According to r²SCAN, Ti5S8 in C2/m has a formation energy per atom of -1.61 eV/atom.
According to r²SCAN+rVV10, O<sub>3</sub>PdTe in P2<sub>1</sub>/m has a formation energy per atom of -0.85 eV/atom.
At the r²SCAN level, Ba<sub>3</sub>Bi<sub>4</sub>Sn<sub>3</sub> in Pm shows a formation energy per atom of -0.56 eV/atom.
According to r²SCAN+rVV10, CaRb<sub>2</sub>S<sub>4</sub>Sn<sub>2</sub> in C2/m has a formation energy per atom of -1.27 eV/atom.
At the r²SCAN level, indium triphosphide (InP<sub>3</sub>) in R-3m shows a formation energy per atom of -0.14 eV/atom.
According to r²SCAN, CuAu in P6/mmm has a formation energy per atom of 0.09 eV/atom. Experiment gives CuAu (phase not stated) a formation enthalpy of -4.46 kcal/mol (298.15 K).
According to r²SCAN, Ag<sub>5</sub>Hf<sub>2</sub> in I4/mmm has a formation energy per atom of -0.03 eV/atom.
At the r²SCAN level, CaCo<sub>4</sub>Zn<sub>8</sub> in I4/mmm shows a formation energy per atom of -0.13 eV/atom.
According to r²SCAN, AlN<sub>3</sub>P<sub>3</sub>Sb<sub>5</sub> in P3m1 has a formation energy per atom of 0.26 eV/atom.
According to r²SCAN-L, palladium thiophosphate (Pd<sub>3</sub>P<sub>2</sub>S<sub>8</sub>) in P-3m1 has a formation energy per atom of -0.37 eV/atom.
According to r²SCAN, a random alloy of Sc0.5Zr0.5Si in Cmcm has a formation energy per atom of -0.92 eV/atom.
At the r²SCAN+rVV10 level, C18H26 in P-1 shows a formation energy per atom of -0.08 eV/atom.
According to r²SCAN, calcium dicarbide (CaC<sub>2</sub>) in C2/m has a formation energy per atom of -0.14 eV/atom. In experiments on CaC2 (C11, I4/mmm), the formation enthalpy is -59.8 kJ/mol (298 K).
According to r²SCAN+U, MnO<sub>8</sub>TaZr<sub>2</sub> in C2/m has a formation energy per atom of -3.22 eV/atom.
At the RPA@r²SCAN level, B6As3PSb2 in P1 shows a formation energy per atom of -0.04 eV/atom.
According to r²SCAN+rVV10, AgAlSTe in I2<sub>1</sub>2<sub>1</sub>2<sub>1</sub> has a formation energy per atom of -0.61 eV/atom.